Computed values

| Crystal | Space group | Functional | Position of the reflectivity dip [nm] | Reflectance at the dip [%] |
|---|---|---|---|---|
| Ca2Si3 | Cmcm | r2SCAN meta-GGA | 530 | 22 |